Calculated properties

Within r2SCAN, Sb$_{2}$S$_{3}$O$_{12}$ (space group #14) is found to have a shear elastic modulus of 20.0 GPa, an elastic modulus of 48.0 GPa, a Poisson's ratio of 0.20, a volumetric mass density of 3.88 g/cm3, a modulus of hydrostatic compression of 26.1 GPa and an A$_{U}$ of 0.99.
Within r²SCAN+rVV10, Cd$_{3}$Te$_{2}$S (space group #36) (temperature: 300) is found to have a κ$_{ph}$ ∥ c (300 K, BTE, r2SCAN) of 3.08 W/m·K.
LaAu2Sn2 (space group P4/nmm) was studied in r2SCAN, where its atomic volume equals 24.5 Å³/atom.
HoMoO4Cl (space group C2/m) was studied in r2SCAN, where its shear elastic modulus equals 22.6 GPa, its elastic modulus equals 62.2 GPa, its Poisson's ratio equals 0.37, its volumetric mass density equals 5.03 g/cm3, its modulus of hydrostatic compression equals 81.5 GPa and its A$_{U}$ equals 8.2.
Within r²SCAN+rVV10 and r²SCAN, Re2O5(SO4)2 (space group Pba2) (remark: signs depend on the cell's orientation) is found to have a piezoelectric matrix element e$_{15}$ (stress-charge form) of 0.12 C/m2, a piezoelectric matrix element e$_{24}$ (stress-charge form) of -0.01 C/m2, a piezoelectric matrix element e$_{31}$ (stress-charge form) of 0.00 C/m2, a piezoelectric matrix element e$_{32}$ (stress-charge form) of 0.06 C/m2 and a piezoelectric matrix element e$_{33}$ (stress-charge form) of 0.22 C/m2.
Lu3Hf on amorphous ZrO2 was studied in r2SCAN (remark: a learned potential made the glass), where its vacuum WF of the gate electrode with the dielectric removed equals 3.206 eV and its ideal work of separation with unrelaxed surfaces equals 4.705 J m⁻².
the Fe$_{3}$Sr$_{8}$N$_{8}$ (001) surface (space group #12) (Sr-terminated, with N and N beneath) was studied in r2SCAN, where its work function Φ equals 1.98 eV.
Ho2Zn(SO4)2(TeO3)2 (space group P-1) was studied in r2SCAN, where its shear elastic modulus equals 33.1 GPa, its elastic modulus equals 82.3 GPa, its Poisson's ratio equals 0.24, its volumetric mass density equals 5.52 g/cm3, its modulus of hydrostatic compression equals 50.4 GPa and its A$_{U}$ equals 1.1.
Within PET-OMAD-S (machine-learned potential), Bi$_{2}$GaSr (space group #123) is found to have an atomic volume of 28.4 Å³/atom.
Within r²SCAN+rVV10 with HSE06 band edges, a film of tetragonal molybdenum dioxide (001) on cubic calcium telluride (100) (remark: this method failed a lab check: a barrier's change between two metals on one substrate) is found to have an E$_{c}$ − E$_{F}$ at the interface of 1.85 eV and an E$_{F}$ − E$_{v}$ at the interface of 0.18 eV.
CoFeV$_{2}$ (space group #123) was studied in r2SCAN, where its first-neighbor distance r(V–Co) equals 2.51 Å and its first-neighbor distance r(V–Fe) equals 2.51 Å.
Within r²SCAN+D3(BJ), AgCaSI (space group #166) is found to have an atomic volume of 27.1 Å³/atom.